Crystal	Space group	Case	Method	Result	experiment
hexagonal MoO3 (molybdenum oxide)	P63	+2.4% biaxial strain in the (10-10) plane	GGA-PBEsol	softest optical mode frequency at q = 0 (negative if unstable) 145.0 cm⁻¹; relative permittivity εr (electronic contribution, averaged over directions) 6.171; orientationally averaged refractive index in the long-wavelength limit 2.484	unstrained MoO3 (Pnma): electronic permittivity 5.7, refractive index 2.3
tetragonal SrCaLa2Cu intermetallic	P4/mmm	-	GGA-PBEsol	softest optical mode frequency at q = 0 (negative if unstable) 30.45 cm⁻¹	-
tetragonal ordered Ti4FeZn0.5Cd0.5	I4/mmm	-0.75% uniaxial strain along [001]	r²SCAN	softest optical mode frequency at q = 0 (negative if unstable) 109.6 cm⁻¹	-
rhombohedral ordered In0.25Ga0.75Te0.5Se0.5	R3m	-0.5% biaxial strain in the (0001) plane	HSE06+D3(BJ)	softest optical mode frequency at q = 0 (negative if unstable) 23.63 cm⁻¹	-
monoclinic GeIBr2	C2/m	at 8 GPa	PET-OMat-S+D3(BJ) (machine-learned potential)	softest optical mode frequency at q = 0 (negative if unstable) 47.30 cm⁻¹	-
NiNb2O6	C2/m	-	GGA-PBEsol	softest optical mode frequency at q = 0 (negative if unstable) -136.6 cm⁻¹	-
tetragonal Mg4IrCu intermetallic	I422	-	vdW-DF-cx	softest optical mode frequency at q = 0 (negative if unstable) 112.5 cm⁻¹	-
tetragonal ordered Mg0.5Zn0.5BeS2	P-42m	+2% biaxial strain in the (001) plane	B3PW91	softest optical mode frequency at q = 0 (negative if unstable) 120.3 cm⁻¹	-
cubic ZrMoV4 intermetallic	F-43m	-	GGA-PBEsol	softest optical mode frequency at q = 0 (negative if unstable) 174.0 cm⁻¹; electron-phonon coupling parameter 0.939; electronic mean free path ℓ at 300 K 1.556 nm	-
monoclinic SbB3N4	Cm	-	r²SCAN+rVV10	softest optical mode frequency at q = 0 (negative if unstable) 101.3 cm⁻¹	-
tetragonal CaGeN	P4/nmm	+3% uniaxial strain along [001]	GGA-PBEsol	softest optical mode frequency at q = 0 (negative if unstable) 116.8 cm⁻¹	-
rhombohedral Pb3SnSTe3	R3m	+1% uniaxial strain along [0001]	GGA-PBEsol	softest optical mode frequency at q = 0 (negative if unstable) 35.33 cm⁻¹	-